trigonal ZnZrS2Cl2 (#164) by r²SCAN+D4 (remark: or more) → effective electron mass m_n* in the direction of largest mass 50 mₑ, highest hole effective mass in any crystal direction 50 mₑ
MgMnBr4 (R-3m) by r²SCAN+U+rVV10 (remark: or more) → effective electron mass m_n* in the direction of largest mass 50 mₑ, highest hole effective mass in any crystal direction 50 mₑ
monoclinic ScOBr (#12) by r²SCAN+D4 (remark: or more) → effective electron mass m_n* in the direction of largest mass 50 mₑ